{"compound": "SrNiGa3", "space_group": "Cmcm, no. 63", "method": "DFT-r2SCAN", "spectral position of the reflectivity minimum [nm]": 440, "reflectivity at the dip wavelength [%]": 45}
{"compound": "SrLaAgSi3", "space_group": "Fmmm", "method": "DFT-r2SCAN", "spectral position of the reflectivity minimum [nm]": 660, "reflectivity at the dip wavelength [%]": 37}